With HSE06 with spin–orbit coupling, we obtain for mobile electrons in C6H6CuN5 (space group Pmmn, No. 59) a Seebeck coefficient at 600 K (doping 1e+18 per cm³) of -726 μV/K, a Seebeck coefficient at 600 K (doping 1e+19 per cm³) of -528 μV/K, a Seebeck coefficient at 600 K (doping 1e+20 per cm³) of -331 μV/K and a Seebeck coefficient at 600 K (doping 1e+21 per cm³) of -147 μV/K.

Calculations on holes in Ba3SrTa2O9 (space group P63/mmc) with HSE06 with spin–orbit coupling yield a Seebeck coefficient at 600 K (doping 1e+18 per cm³) of 727 μV/K, a Seebeck coefficient at 600 K (doping 1e+19 per cm³) of 528 μV/K, a Seebeck coefficient at 600 K (doping 1e+20 per cm³) of 331 μV/K and a Seebeck coefficient at 600 K (doping 1e+21 per cm³) of 149 μV/K.

Calculations on mobile electrons in wurtzite-stannite Cu2CdGeS4 with r2SCAN with spin–orbit coupling (remark: The undoped crystal's own electrons and holes change the coefficient by 10 μV/K or more up to 10¹⁸ per cm³ at 900 K, and the second set's often at heavier doping and lower temperature too. Those values hang on the gap, and on giving electrons and holes the same relaxation time. r2SCAN usually makes a gap too narrow. HSE06 gives these bands a gap of 1.67 eV) yield a Seebeck coefficient at 600 K (doping 1e+18 per cm³) of -353 μV/K, a Seebeck coefficient at 600 K (doping 1e+19 per cm³) of -172 μV/K and a Seebeck coefficient at 600 K (doping 1e+20 per cm³) of -59 μV/K.

Calculations on mobile electrons in In2SiTe (space group I-42d, No. 122) with r2SCAN with spin–orbit coupling (remark: The undoped crystal's own electrons and holes change the coefficient by 10 μV/K or more up to 10¹⁸ per cm³ at 900 K, and the second set's often at heavier doping and lower temperature too. Those values hang on the gap, and on giving electrons and holes the same relaxation time. r2SCAN usually makes a gap too narrow. HSE06 gives these bands a gap of 0.98 eV) yield a Seebeck coefficient at 600 K (doping 1e+18 per cm³) of -279 μV/K, a Seebeck coefficient at 600 K (doping 1e+19 per cm³) of -168 μV/K and a Seebeck coefficient at 600 K (doping 1e+20 per cm³) of -147 μV/K.

Calculations on holes in Sb2Te3 (space group P-3m1) with r2SCAN with spin–orbit coupling (remark: The undoped crystal's own electrons and holes change the coefficient by 10 μV/K or more up to 10¹⁸ per cm³ at 300 K, up to 10¹⁹ at 600 K and up to 10²⁰ at 900 K, and the second set's often at heavier doping and lower temperature too. Those values hang on the gap, and on giving electrons and holes the same relaxation time. r2SCAN usually makes a gap too narrow. HSE06 gives these bands a gap of 0.16 eV) yield a Seebeck coefficient at 600 K (doping 1e+18 per cm³) of 21 μV/K, a Seebeck coefficient at 600 K (doping 1e+19 per cm³) of 179 μV/K, a Seebeck coefficient at 600 K (doping 1e+20 per cm³) of 182 μV/K and a Seebeck coefficient at 600 K (doping 1e+21 per cm³) of 87 μV/K.

Calculations on mobile electrons in LiCaMgSiN3 (space group C2/m, No. 12) with HSE06 with spin–orbit coupling yield a Seebeck coefficient at 600 K (doping 1e+18 per cm³) of -602 μV/K, a Seebeck coefficient at 600 K (doping 1e+19 per cm³) of -407 μV/K, a Seebeck coefficient at 600 K (doping 1e+20 per cm³) of -227 μV/K and a Seebeck coefficient at 600 K (doping 1e+21 per cm³) of -88 μV/K.

Calculations on mobile electrons in stannite-type Cu2CdSiTe4 with HSE06 with spin–orbit coupling yield a Seebeck coefficient at 600 K (doping 1e+18 per cm³) of -486 μV/K, a Seebeck coefficient at 600 K (doping 1e+19 per cm³) of -291 μV/K, a Seebeck coefficient at 600 K (doping 1e+20 per cm³) of -123 μV/K and a Seebeck coefficient at 600 K (doping 1e+21 per cm³) of -44 μV/K.

With HSE06 with spin–orbit coupling, we obtain for holes in NaSr3Be3(BO3)3F4 (space group R3m) a Seebeck coefficient at 600 K (doping 1e+18 per cm³) of 709 μV/K, a Seebeck coefficient at 600 K (doping 1e+19 per cm³) of 511 μV/K, a Seebeck coefficient at 600 K (doping 1e+20 per cm³) of 314 μV/K and a Seebeck coefficient at 600 K (doping 1e+21 per cm³) of 121 μV/K.

With HSE06 with spin–orbit coupling, we obtain for hole transport in Ga2S3 (space group Imm2, No. 44) a Seebeck coefficient at 600 K (doping 1e+18 per cm³) of 670 μV/K, a Seebeck coefficient at 600 K (doping 1e+19 per cm³) of 472 μV/K, a Seebeck coefficient at 600 K (doping 1e+20 per cm³) of 278 μV/K and a Seebeck coefficient at 600 K (doping 1e+21 per cm³) of 107 μV/K.

Calculations on hole transport in Sr2CaAs2 (space group Ibam, No. 72) with HSE06 with spin–orbit coupling yield a Seebeck coefficient at 600 K (doping 1e+18 per cm³) of 599 μV/K, a Seebeck coefficient at 600 K (doping 1e+19 per cm³) of 402 μV/K, a Seebeck coefficient at 600 K (doping 1e+20 per cm³) of 221 μV/K and a Seebeck coefficient at 600 K (doping 1e+21 per cm³) of 96 μV/K.

With r2SCAN with spin–orbit coupling, we obtain for hole transport in InAsSe (space group Pnma, No. 62) (remark: The undoped crystal's own electrons and holes change the coefficient by 10 μV/K or more up to 10¹⁸ per cm³ at 900 K, and the second set's often at heavier doping and lower temperature too. Those values hang on the gap, and on giving electrons and holes the same relaxation time. r2SCAN usually makes a gap too narrow. HSE06 gives these bands a gap of 1.22 eV) a Seebeck coefficient at 600 K (doping 1e+18 per cm³) of 642 μV/K, a Seebeck coefficient at 600 K (doping 1e+19 per cm³) of 445 μV/K, a Seebeck coefficient at 600 K (doping 1e+20 per cm³) of 255 μV/K and a Seebeck coefficient at 600 K (doping 1e+21 per cm³) of 87 μV/K.

Calculations on electrons in CaNbVO6 (space group P-31c) with r2SCAN with spin–orbit coupling (remark: The electrons are so heavy that they may hop rather than move in bands, which the calculation assumes) yield a Seebeck coefficient at 600 K (doping 1e+18 per cm³) of -841 μV/K, a Seebeck coefficient at 600 K (doping 1e+19 per cm³) of -643 μV/K, a Seebeck coefficient at 600 K (doping 1e+20 per cm³) of -444 μV/K and a Seebeck coefficient at 600 K (doping 1e+21 per cm³) of -245 μV/K.

With r2SCAN with spin–orbit coupling, we obtain for hole transport in Y4N2Te2Se (space group C2/m, No. 12) (remark: The undoped crystal's own electrons and holes change the coefficient by 10 μV/K or more up to 10¹⁸ per cm³ at 600 K and up to 10¹⁹ at 900 K, and the second set's often at heavier doping and lower temperature too. Those values hang on the gap, and on giving electrons and holes the same relaxation time. r2SCAN usually makes a gap too narrow. HSE06 gives these bands a gap of 1.05 eV) a Seebeck coefficient at 600 K (doping 1e+18 per cm³) of 572 μV/K, a Seebeck coefficient at 600 K (doping 1e+19 per cm³) of 384 μV/K, a Seebeck coefficient at 600 K (doping 1e+20 per cm³) of 196 μV/K and a Seebeck coefficient at 600 K (doping 1e+21 per cm³) of 52 μV/K.

With r2SCAN with spin–orbit coupling, we obtain for holes in SiP2Se6 (space group R3) (remark: The undoped crystal's own electrons and holes change the coefficient by 10 μV/K or more up to 10¹⁸ per cm³ at 900 K, and the second set's often at heavier doping and lower temperature too. Those values hang on the gap, and on giving electrons and holes the same relaxation time. r2SCAN usually makes a gap too narrow. HSE06 gives these bands a gap of 1.72 eV) a Seebeck coefficient at 600 K (doping 1e+18 per cm³) of 788 μV/K, a Seebeck coefficient at 600 K (doping 1e+19 per cm³) of 589 μV/K, a Seebeck coefficient at 600 K (doping 1e+20 per cm³) of 391 μV/K and a Seebeck coefficient at 600 K (doping 1e+21 per cm³) of 196 μV/K.

Calculations on hole transport in Y6PdBr10 (space group P-1, No. 2) with r2SCAN with spin–orbit coupling (remark: The undoped crystal's own electrons and holes change the coefficient by 10 μV/K or more up to 10¹⁹ per cm³ at 600 K and up to 10²⁰ at 900 K, and the second set's often at heavier doping and lower temperature too. Those values, of which some even have their sign reversed, hang on the gap, and on giving electrons and holes the same relaxation time. r2SCAN usually makes a gap too narrow. HSE06 gives these bands a gap of 0.72 eV) yield a Seebeck coefficient at 600 K (doping 1e+18 per cm³) of -121 μV/K, a Seebeck coefficient at 600 K (doping 1e+19 per cm³) of 362 μV/K, a Seebeck coefficient at 600 K (doping 1e+20 per cm³) of 262 μV/K and a Seebeck coefficient at 600 K (doping 1e+21 per cm³) of 80 μV/K.

With r2SCAN with spin–orbit coupling, we obtain for hole transport in columbite-type MgV2O6 a Seebeck coefficient at 600 K (doping 1e+18 per cm³) of 760 μV/K, a Seebeck coefficient at 600 K (doping 1e+19 per cm³) of 562 μV/K, a Seebeck coefficient at 600 K (doping 1e+20 per cm³) of 365 μV/K and a Seebeck coefficient at 600 K (doping 1e+21 per cm³) of 177 μV/K.

Calculations on holes in C6H5O3PSn (space group Cc) with HSE06 with spin–orbit coupling (remark: The holes are so heavy that they may hop rather than move in bands, which the calculation assumes) yield a Seebeck coefficient at 600 K (doping 1e+18 per cm³) of 782 μV/K, a Seebeck coefficient at 600 K (doping 1e+19 per cm³) of 584 μV/K, a Seebeck coefficient at 600 K (doping 1e+20 per cm³) of 386 μV/K and a Seebeck coefficient at 600 K (doping 1e+21 per cm³) of 188 μV/K.

Calculations on mobile electrons in BiMg2O2(AsO4) (space group Cmcm, No. 63) with r2SCAN with spin–orbit coupling yield a Seebeck coefficient at 600 K (doping 1e+18 per cm³) of -663 μV/K, a Seebeck coefficient at 600 K (doping 1e+19 per cm³) of -464 μV/K, a Seebeck coefficient at 600 K (doping 1e+20 per cm³) of -267 μV/K and a Seebeck coefficient at 600 K (doping 1e+21 per cm³) of -77 μV/K.

Calculations on holes in Sr(OH)Cl (space group P63mc) with HSE06 with spin–orbit coupling (remark: The holes are so heavy that they may hop rather than move in bands, which the calculation assumes) yield a Seebeck coefficient at 600 K (doping 1e+18 per cm³) of 863 μV/K, a Seebeck coefficient at 600 K (doping 1e+19 per cm³) of 665 μV/K, a Seebeck coefficient at 600 K (doping 1e+20 per cm³) of 467 μV/K and a Seebeck coefficient at 600 K (doping 1e+21 per cm³) of 274 μV/K.

With HSE06 with spin–orbit coupling, we obtain for mobile electrons in Bi3InO6 (space group R-3, No. 148) a Seebeck coefficient at 600 K (doping 1e+18 per cm³) of -708 μV/K, a Seebeck coefficient at 600 K (doping 1e+19 per cm³) of -510 μV/K, a Seebeck coefficient at 600 K (doping 1e+20 per cm³) of -314 μV/K and a Seebeck coefficient at 600 K (doping 1e+21 per cm³) of -136 μV/K.

Calculations on mobile electrons in Sr5CaSe6 (space group C2/m, No. 12) with r2SCAN with spin–orbit coupling yield a Seebeck coefficient at 600 K (doping 1e+18 per cm³) of -581 μV/K, a Seebeck coefficient at 600 K (doping 1e+19 per cm³) of -384 μV/K, a Seebeck coefficient at 600 K (doping 1e+20 per cm³) of -195 μV/K and a Seebeck coefficient at 600 K (doping 1e+21 per cm³) of -55 μV/K.

With r2SCAN with spin–orbit coupling, we obtain for hole transport in Ba(OCN)I (space group Pnma, No. 62) a Seebeck coefficient at 600 K (doping 1e+18 per cm³) of 703 μV/K, a Seebeck coefficient at 600 K (doping 1e+19 per cm³) of 505 μV/K, a Seebeck coefficient at 600 K (doping 1e+20 per cm³) of 307 μV/K and a Seebeck coefficient at 600 K (doping 1e+21 per cm³) of 116 μV/K.

Calculations on mobile electrons in LiBaGe2 (space group Pnma, No. 62) with r2SCAN with spin–orbit coupling (remark: The undoped crystal's own electrons and holes change the coefficient by 10 μV/K or more up to 10²¹ per cm³ at 300 K, up to 10²¹ at 600 K and up to 10²¹ at 900 K, and the second set's often at heavier doping and lower temperature too. Those values, of which some even have their sign reversed, hang on the overlap, and on giving electrons and holes the same relaxation time. r2SCAN can close a real gap. HSE06 gives these bands no gap) yield a Seebeck coefficient at 600 K (doping 1e+18 per cm³) of 2 μV/K, a Seebeck coefficient at 600 K (doping 1e+19 per cm³) of 2 μV/K, a Seebeck coefficient at 600 K (doping 1e+20 per cm³) of 2 μV/K and a Seebeck coefficient at 600 K (doping 1e+21 per cm³) of 5 μV/K.

Calculations on mobile electrons in LaAg2BiS4 (space group P2/m, No. 10) with HSE06 with spin–orbit coupling yield a Seebeck coefficient at 600 K (doping 1e+18 per cm³) of -560 μV/K, a Seebeck coefficient at 600 K (doping 1e+19 per cm³) of -364 μV/K, a Seebeck coefficient at 600 K (doping 1e+20 per cm³) of -182 μV/K and a Seebeck coefficient at 600 K (doping 1e+21 per cm³) of -47 μV/K.

With HSE06 with spin–orbit coupling, we obtain for hole transport in ZrSiSe (space group P4/nmm, No. 129) a Seebeck coefficient at 600 K (doping 1e+18 per cm³) of 14 μV/K, a Seebeck coefficient at 600 K (doping 1e+19 per cm³) of 16 μV/K, a Seebeck coefficient at 600 K (doping 1e+20 per cm³) of 36 μV/K and a Seebeck coefficient at 600 K (doping 1e+21 per cm³) of 56 μV/K.

Calculations on mobile electrons in Ba4Ta2WO12 (space group R3m, No. 160) with r2SCAN with spin–orbit coupling yield a Seebeck coefficient at 600 K (doping 1e+18 per cm³) of -655 μV/K, a Seebeck coefficient at 600 K (doping 1e+19 per cm³) of -457 μV/K, a Seebeck coefficient at 600 K (doping 1e+20 per cm³) of -264 μV/K and a Seebeck coefficient at 600 K (doping 1e+21 per cm³) of -118 μV/K.

Calculations on hole transport in YAlO3 (space group R-3c, No. 167) with HSE06 with spin–orbit coupling yield a Seebeck coefficient at 600 K (doping 1e+18 per cm³) of 719 μV/K, a Seebeck coefficient at 600 K (doping 1e+19 per cm³) of 522 μV/K, a Seebeck coefficient at 600 K (doping 1e+20 per cm³) of 332 μV/K and a Seebeck coefficient at 600 K (doping 1e+21 per cm³) of 181 μV/K.

With HSE06 with spin–orbit coupling, we obtain for mobile electrons in antifluorite Li2O a Seebeck coefficient at 600 K (doping 1e+18 per cm³) of -594 μV/K, a Seebeck coefficient at 600 K (doping 1e+19 per cm³) of -397 μV/K, a Seebeck coefficient at 600 K (doping 1e+20 per cm³) of -207 μV/K and a Seebeck coefficient at 600 K (doping 1e+21 per cm³) of -66 μV/K.

With r2SCAN with spin–orbit coupling, we obtain for holes in SrMg5Sb4 (space group P-3m1) (remark: The undoped crystal's own electrons and holes change the coefficient by 10 μV/K or more up to 10¹⁸ per cm³ at 600 K and up to 10¹⁹ at 900 K, and the second set's often at heavier doping and lower temperature too. Those values hang on the gap, and on giving electrons and holes the same relaxation time. r2SCAN usually makes a gap too narrow. HSE06 gives these bands a gap of 0.71 eV) a Seebeck coefficient at 600 K (doping 1e+18 per cm³) of 471 μV/K, a Seebeck coefficient at 600 K (doping 1e+19 per cm³) of 290 μV/K, a Seebeck coefficient at 600 K (doping 1e+20 per cm³) of 135 μV/K and a Seebeck coefficient at 600 K (doping 1e+21 per cm³) of 43 μV/K.

Calculations on mobile electrons in half-Heusler LuNiBi with HSE06 with spin–orbit coupling yield a Seebeck coefficient at 600 K (doping 1e+18 per cm³) of -23 μV/K, a Seebeck coefficient at 600 K (doping 1e+19 per cm³) of -62 μV/K, a Seebeck coefficient at 600 K (doping 1e+20 per cm³) of -206 μV/K and a Seebeck coefficient at 600 K (doping 1e+21 per cm³) of -84 μV/K.

With r2SCAN with spin–orbit coupling, we obtain for hole transport in Ba2Ta6O15(TeO3)2 (space group C2/m, No. 12) a Seebeck coefficient at 600 K (doping 1e+18 per cm³) of 789 μV/K, a Seebeck coefficient at 600 K (doping 1e+19 per cm³) of 591 μV/K, a Seebeck coefficient at 600 K (doping 1e+20 per cm³) of 393 μV/K and a Seebeck coefficient at 600 K (doping 1e+21 per cm³) of 197 μV/K.

Calculations on mobile electrons in Y(SeO3)F (space group P2_1/c, No. 14) with HSE06 with spin–orbit coupling yield a Seebeck coefficient at 600 K (doping 1e+18 per cm³) of -713 μV/K, a Seebeck coefficient at 600 K (doping 1e+19 per cm³) of -515 μV/K, a Seebeck coefficient at 600 K (doping 1e+20 per cm³) of -320 μV/K and a Seebeck coefficient at 600 K (doping 1e+21 per cm³) of -140 μV/K.